DFT results

- Al2InN3 (space group No. 119), [110] axis strained uniaxially by -1.5%: DFT (r2SCAN) (remark: without LO-TO splitting) highest optical phonon frequency at Γ 747 cm-1
- CsZn2 (space group No. 74), constrained to the CsHg2 lattice: PET-OMat-S (machine-learned potential) (remark: doubtful: it relaxed to a cell whose proportions differ from the given one's by over 8%; without LO-TO splitting) highest optical phonon frequency at Γ 111 cm-1
- PbSi5Ge6 (space group C222): PET-OMat-S (machine-learned potential) (remark: without LO-TO splitting) highest optical phonon frequency at Γ 381 cm-1
- In2AlGaN2Sb2 (space group Pm): PET-OMat-S (machine-learned potential) (remark: without LO-TO splitting) highest optical phonon frequency at Γ 819 cm-1
- CsTe2O6 (space group R-3m): DFT (r2SCAN) (remark: without LO-TO splitting) highest optical phonon frequency at Γ 733 cm-1
- Al2Te5 (space group No. 36), (001) in-plane biaxial strain of -1%: PET-OMAD-S+D3(BJ) (machine-learned potential) (remark: without LO-TO splitting) highest optical phonon frequency at Γ 376 cm-1
- Pb2AlNbO6 (space group I4/m): hybrid DFT (HSE06) (remark: without LO-TO splitting) highest optical phonon frequency at Γ 829 cm-1
- Cu5Ga (space group Cmmm), +1% biaxial strain in the (001) plane: PET-OMat-S (machine-learned potential) (remark: without LO-TO splitting) highest optical phonon frequency at Γ 222 cm-1